Calculations on KBaAg5Al5 (Amm2) with r²SCAN yield a unit cell volume (Z = 2) of 529.9 Å³.
Calculations on RbSbSe2 (R-3m, no. 166) with r²SCAN yield a unit cell volume (hexagonal axes, Z = 3) of 372.4 Å³ and a volume per atom of 31.03 Å³.
Calculations on WMo7N8 (P3m1) with PET-OMat-S (machine-learned potential) yield a unit cell volume of 162.0 Å³ and a number of formula units Z of 1.
With r2SCAN+rVV10, we obtain for AcBa2N2Cl (Cm, no. 8) a unit cell volume of 299.2 Å³ and a number of formula units Z of 2.
Calculations on ZnCdAsI (R3m, no. 160) with PBEsol yield a unit cell volume (hexagonal axes, Z = 3) of 363.4 Å³.
With PBEsol, we obtain for InSc3Hf5 (Fmm2, no. 42) a unit cell volume of 783.3 Å³ and a number of formula units Z of 4.
With r2SCAN+D3(BJ), we obtain for Cs2GeCl5I (I4mm, no. 107) a unit cell volume (18 atoms) of 576.4 Å³.
With PET-OMAD-S (machine-learned potential), we obtain for PbSe (F-43m) a unit cell volume of 309.7 Å³ and a number of formula units Z of 4.
With PBEsol, we obtain for IrMn8 (I4/mmm) (remark: not the ground state; doubtful) a unit cell volume of 194.5 Å³, a number of formula units Z of 2 and a volume per atom of 10.81 Å³.
With r²SCAN, we obtain for Ti3Sn2O10 (Cmm2) a unit cell volume of 664.8 Å³, a number of formula units Z of 4 and a volume per atom of 11.08 Å³.
Calculations on Au2Ag2OSe (Amm2, no. 38) with SevenNet-0 (machine-learned potential) yield a unit cell volume of 258.6 Å³, a number of atoms in the cell of 12 and a volume per atom of 21.55 Å³.
Calculations on RuAl (P3m1) with PBEsol yield a unit cell volume of 56.57 Å³ and a number of formula units Z of 2.
Calculations on Nb2CSi (Imm2, no. 44) with PBEsol yield a unit cell volume of 103.4 Å³ and a number of atoms in the cell of 8.
With r²SCAN, we obtain for V3RuN (Pm-3m) a unit cell volume of 59.19 Å³ and a number of formula units Z of 1.
With r²SCAN, we obtain for Ti2BeAlB (Pmma) a unit cell volume (Z = 2) of 122.1 Å³.
With BEEF-vdW, we obtain for Bi3O4I (P4/mmm, no. 123) a unit cell volume (Z = 1) of 161.8 Å³ and a volume per atom of 20.22 Å³.